Calculated properties

| crystal | space group | functional | result |
|---|---|---|---|
| Pd3Pb2Se2 | R-3m, #166 | DFT-r2SCAN | unit cell volume (hexagonal axes) 456.3 Å³; number of formula units Z 3; volume per atom 21.73 Å³ |
| Sn2Se3 (tin sesquiselenide) | Pnma, #62 | DFT-PBEsol | unit cell volume 513.5 Å³; number of formula units Z 4; volume per atom 25.67 Å³ |